DFT results

ZnLiNO4 (space group I-4, No. 82)
functional: r2SCAN
mean electron effective mass: 0.57 m_e

AlNi4Nd2Si3 (space group P-4m2, No. 115)
functional: PET-OMat-S (machine-learned potential)
volume: 15.9 Å³/atom

SnZrNi2 (space group Fm-3m, No. 225)
functional: optB86b-vdW
formation energy: -0.54 eV/atom

CdMg3Te4 (space group P-43m, No. 215), Al_{Mg}, Δμ at the growth limit of lowest defect ΔHf
functional: r2SCAN+rVV10 with HSE06 band edges
formation energy with Fermi level in mid gap: 0.05 eV

copper(I) bromide (110) with a trititanium aluminide (0001) overlayer
functional: r2SCAN+rVV10
remark: this method failed a lab check: work of separation
work of separation: 2.45 J/m²

La3NTe3 (space group C2/m, No. 12)
functional: r2SCAN+rVV10
remark: elastically unstable
elastic constant (C11): 108 GPa
elastic constant (C12): 20.4 GPa
elastic constant (C13): 47.6 GPa
elastic constant (C22): 65.4 GPa
elastic constant (C23): 42.6 GPa
elastic constant (C33): 87.8 GPa

TaSn2Se4Te2 (space group P3m1, No. 156)
functional: BEEF-vdW
density of states within about 0.2 eV of the Fermi level: 0.449 states/eV per atom

Sn4H8N2S2 (space group C2/c), +2% biaxial strain in the (001) plane
functional: optB88-vdW
hole mass (harmonic mean over directions): 3.147 m_e

NiLaSi (space group I41md, No. 109)
functional: r2SCAN
mean Bader charge (La): 1.50 e
mean Bader charge (Ni): -0.72 e
mean Bader charge (Si): -0.77 e

C12H9FN2O (space group Cc, No. 9)
functional: r2SCAN+rVV10
shear modulus: 5.2 GPa
Young's modulus: 13.7 GPa
Poisson ratio: 0.33
density: 1.47 g/cm³
hydrostatic bulk modulus: 11.9 GPa
universal anisotropy index: 3.8

ZrAsS (space group Immm, No. 71)
functional: r2SCAN
band centre from the Fermi level (filled shells, S 3p): -3.46 eV

IrScCaO6 (space group P-31c, No. 163)
functional: r2SCAN
mean on site force constant (Ca): 98 N/m
mean on site force constant (Sc): 190 N/m
mean on site force constant (Ir): 777 N/m
mean on site force constant (O): 198 N/m